Computed values

Within r²SCAN+U, U3NiO10 (P-1) is found to have a total spin moment of 0.00 μB per formula unit.